First-principles data

## Au2Pb deposited on GaN(0001)
r2SCAN with HSE06 band edges results
remark: this method failed its lab check
electron barrier height: 0.75 eV
hole barrier height: 2.40 eV